Simulation summary

Calculations on Ni2SrAsN (space group Cmcm, No. 63) with DFT-r2SCAN yield a field gradient Vzz (N) of -1.04 ×10²¹ V/m², a field gradient's asymmetry (N) of 0.81, a quadrupole coupling size (N) of 0.514 MHz and a highest NQR line (N) of 0.490 MHz.
With DFT-r2SCAN, we obtain for Ag3NSeO3 (space group R3c) a field gradient Vzz (Ag) of -16.6 ×10²¹ V/m², a field gradient's asymmetry (Ag) of 0.32, a field gradient Vzz (N) of 8.68 ×10²¹ V/m², a field gradient's asymmetry (N) of 0.00, a quadrupole coupling size (N) of 4.29 MHz and a highest NQR line (N) of 3.22 MHz.
Calculations on Ga5Ru6Mo (space group Immm, No. 71) with DFT-r2SCAN yield a field gradient Vzz (Mo) of -0.19 ×10²¹ V/m², a field gradient's asymmetry (Mo) of 0.71, a quadrupole coupling size (Mo) of 0.101 MHz and a highest NQR line (Mo) of 0.028 MHz.
With r2SCAN+rVV10, we obtain for OsCs2O2Br4 (space group I4/mmm, No. 139) a field gradient Vzz (Cs) of -4.45 ×10²¹ V/m², a field gradient's asymmetry (Cs) of 0.00, a quadrupole coupling size (Cs) of 0.369 MHz, a highest NQR line (Cs) of 0.079 MHz, a field gradient Vzz (O) of -9.15 ×10²¹ V/m² and a field gradient's asymmetry (O) of 0.00.
Calculations on Pt4MnSr2Si3 (space group P-4m2, No. 115) with DFT-r2SCAN yield a field gradient Vzz (Sr) of 2.31 ×10²¹ V/m², a field gradient's asymmetry (Sr) of 0.43, a quadrupole coupling size (Sr) of 17.0 MHz, a highest NQR line (Sr) of 2.79 MHz, a field gradient Vzz (Mn) of 3.82 ×10²¹ V/m² and a field gradient's asymmetry (Mn) of 0.00.
Calculations on HgCs2F4 (space group I4/mmm, No. 139) with DFT-r2SCAN yield a field gradient Vzz (Cs) of -3.22 ×10²¹ V/m², a field gradient's asymmetry (Cs) of 0.00, a quadrupole coupling size (Cs) of 0.267 MHz and a highest NQR line (Cs) of 0.057 MHz.
With DFT-r2SCAN, we obtain for YCoNi2 (space group R-3m) a field gradient Vzz (Ni) of -2.05 ×10²¹ V/m², a field gradient's asymmetry (Ni) of 0.83, a quadrupole coupling size (Ni) of 8.03 MHz and a highest NQR line (Ni) of 4.46 MHz.
With DFT-r2SCAN, we obtain for Sn2Au7Rb4 (space group R-3m, No. 166) a field gradient Vzz (Sn) of 6.54 ×10²¹ V/m² and a field gradient's asymmetry (Sn) of 0.00.
With DFT-r2SCAN, we obtain for Na6O5AsBr (space group F-43m, No. 216) a field gradient Vzz (Na) of 2.50 ×10²¹ V/m², a field gradient's asymmetry (Na) of 0.29, a quadrupole coupling size (Na) of 6.29 MHz, a highest NQR line (Na) of 3.19 MHz, a field gradient Vzz (As) of 0.00 ×10²¹ V/m² and a field gradient Vzz (Br) of 0.00 ×10²¹ V/m².
With r2SCAN+rVV10, we obtain for LaBi2Cu2O4S2 (space group I4/mmm) a field gradient Vzz (O) of 7.59 ×10²¹ V/m², a field gradient's asymmetry (O) of 0.97, a quadrupole coupling size (O) of 4.70 MHz, a highest NQR line (O) of 1.25 MHz, a field gradient Vzz (S) of -3.57 ×10²¹ V/m² and a field gradient's asymmetry (S) of 0.00.
Calculations on Sn3RhLa2 (space group Cm, No. 8) with DFT-r2SCAN yield a field gradient Vzz (Rh) of -3.53 ×10²¹ V/m² and a field gradient's asymmetry (Rh) of 0.57.
With DFT-r2SCAN, we obtain for Ag3GdP2S8 (space group C2/c, No. 15) a field gradient Vzz (Gd) of 9.25 ×10²¹ V/m², a field gradient's asymmetry (Gd) of 0.68, a quadrupole coupling size (Gd) of 284 MHz, a highest NQR line (Gd) of 153 MHz, a field gradient Vzz (P) of 1.35 ×10²¹ V/m² and a field gradient's asymmetry (P) of 0.40.